First-principles data

tr6-CaSi2 by PET-OMat-S (machine-learned potential) -> cell volume V (hexagonal axes, Z = 6) 395.5 Å³
GePt2Si [Pmma, no. 51] by SevenNet-l3i5 (machine-learned potential) -> cell volume V 123.9 Å³, number of formula units Z 2
2H-GaSb by PBE -> cell volume V (Z = 2) 119.9 Å³
PtTaW2 [Fm-3m, no. 225] by BEEF-vdW -> cell volume V 266.2 Å³, number of atoms in the cell 16
cubic ClKO4 by r²SCAN+rVV10 -> cell volume V (Z = 4) 399.6 Å³
AlB5N6 [Amm2, no. 38] by PBE+D3(BJ) -> cell volume V 229.3 Å³, number of formula units Z 2
CsF8Ga4H3O4 [P1, no. 1] by r2SCAN -> cell volume V 683.4 Å³, number of atoms in the cell 60
Lu2WMo [P4mm] by PBEsol -> cell volume V (4 atoms) 83.16 Å³
VNi [P4/nmm] by r²SCAN-L -> cell volume V 47.85 Å³, number of formula units Z 2, volume per atom 11.96 Å³
Ce2CoRuSi2 [P-4m2, no. 115] by PBEsol -> cell volume V (6 atoms) 109.8 Å³
Ni2MnO3 [P-3m1] by r²SCAN+U -> cell volume V 58.14 Å³, number of formula units Z 1, volume per atom 9.690 Å³
AlHfLu2Re5 [P-3m1, no. 164] by r2SCAN -> cell volume V (18 atoms) 315.5 Å³
Bi12O20Si [I23, no. 197] by r2SCAN -> cell volume V 1046 Å³, number of atoms in the cell 66
Cu [Fm-3m] by PET-MAD-S 1.6 (machine-learned potential) -> cell volume V 45.84 Å³, number of atoms in the cell 4
Se2Te [C2, no. 5] by rVV10 (remark: doubtful: it relaxed to a cell whose proportions differ from the given one's by over 8%) -> cell volume V 175.5 Å³, number of atoms in the cell 6
BCo2PSe6 [P1, no. 1] by r²SCAN+rVV10 -> cell volume V 180.2 Å³, number of atoms in the cell 10